Task: estimate the r2SCAN+U result for triclinic F4MnSn (space group P-1, triclinic).
Answer: G 24.0 GPa, Young's modulus E 54.8 GPa, Poisson's coefficient ν 0.14, theoretical density 4.73 g/cm3, hydrostatic bulk modulus 22.6 GPa and universal elastic anisotropy (AU) 1.0

Q: What does r²SCAN give for cubic MgPdRhSc (space group F-43m, cubic)?
A: The PDOS(EF) of scandium 3d orbitals per eV per atom of Sc is 0.49, the PDOS(EF) of rhodium 4d orbitals per eV per atom of Rh is 0.34 and the PDOS(EF) of palladium 4d orbitals per eV per atom of Pd is 0.24.